First-principles data

We ran r2SCAN+SOC on K$_{2}$YbMgBi$_{2}$ (P$\bar{4}$m2) and found that its valence spin splitting is 28 meV and its conduction spin splitting is 0.00 meV.